WTeMo2O12 in P4 was studied in SevenNet-l3i5 (machine-learned potential), where its volume of the unit cell equals 221.2 Å³, its number of atoms in the cell equals 16 and its volume per atom equals 13.82 Å³.
Within HISS+SOC, orthorhombic TiMo in Pmmn is found to have a volume of the unit cell of 127.0 Å³ and a number of atoms in the cell of 8.
B2 TiZn in Pm-3m was studied in GGA-PBEsol, where its volume of the unit cell (Z = 1) equals 29.79 Å³.
Within revPBE+D3, perovskite sodium manganese trifluoride is found to have a volume of the unit cell (Z = 4) of 264.0 Å³.
Ge3Sn in Cm was studied in PET-OMat-S (machine-learned potential), where its volume of the unit cell (8 atoms) equals 216.7 Å³.
CrAl in I41/amd was studied in GGA-PBEsol, where its volume of the unit cell equals 222.1 Å³ and its number of formula units Z equals 8.
Within vdW-DF-cx, chalcopyrite CdSiAs2 in I-42d is found to have a volume of the unit cell (Z = 4) of 390.6 Å³ and a volume per atom of 24.41 Å³.
reidite (ZrSiO4) in I41/a was studied in r²SCAN, where its volume of the unit cell equals 236.6 Å³, its number of atoms in the cell equals 24 and its volume per atom equals 9.860 Å³.
rhombohedral PdCo2Si4 in R-3m was studied in GGA-PBEsol, where its volume of the unit cell (hexagonal axes) equals 277.5 Å³ and its number of atoms in the cell equals 21.
Within r²SCAN+U+rVV10, tetragonal TaVI6 in P42/m is found to have a volume of the unit cell (Z = 2) of 610.9 Å³.
Within vdW-DF2, tetragonal TiPtAg in P4/nmm is found to have a volume of the unit cell of 109.2 Å³, a number of atoms in the cell of 6 and a volume per atom of 18.21 Å³.
Within r²SCAN+rVV10, trigonal Pt2HgPo3 in P-3m1 is found to have a volume of the unit cell of 318.4 Å³ and a number of atoms in the cell of 12.
Within GGA-PBE, VHfSi2 in Pmmm is found to have a volume of the unit cell of 61.16 Å³ and a number of atoms in the cell of 4.
Within r²SCAN+rVV10, In5AsP2SO2 in Pmm2 is found to have a volume of the unit cell (Z = 1) of 270.2 Å³ and a volume per atom of 24.56 Å³.
Within r²SCAN+rVV10, monoclinic Sc3Bi2Te in C2/m is found to have a volume of the unit cell (Z = 4) of 630.0 Å³ and a volume per atom of 26.25 Å³.
Within r²SCAN+U, triclinic Co8O(PO4)4Cl3 in P1 is found to have a volume of the unit cell of 407.4 Å³, a number of formula units Z of 1 and a volume per atom of 12.73 Å³.
monoclinic C4OS5 in Pc was studied in r²SCAN+D4, where its volume of the unit cell (20 atoms) equals 364.5 Å³.
Within r²SCAN, tetragonal Au3Cu in I4/mmm is found to have a volume of the unit cell of 129.2 Å³ and a number of atoms in the cell of 8.
Within r²SCAN, cubic CaIn5O8 in F-43m is found to have a volume of the unit cell (Z = 4) of 803.5 Å³.
trigonal NiRhAl in P-3m1 was studied in r²SCAN, where its volume of the unit cell (6 atoms) equals 74.76 Å³.
hexagonal SrYbNi2P2 in P63/mmc was studied in r²SCAN, where its volume of the unit cell (Z = 2) equals 219.1 Å³ and its volume per atom equals 18.26 Å³.
tetragonal Na3ReF8 in I4/mmm was studied in r²SCAN, where its volume of the unit cell equals 284.9 Å³ and its number of formula units Z equals 2.
La2FeIr3 in R-3m was studied in r²SCAN, where its volume of the unit cell (hexagonal axes, 18 atoms) equals 338.9 Å³.
tetragonal ScLuAl2O6 in I-42m was studied in GGA-PBEsol, where its volume of the unit cell (20 atoms) equals 192.4 Å³ and its volume per atom equals 9.619 Å³.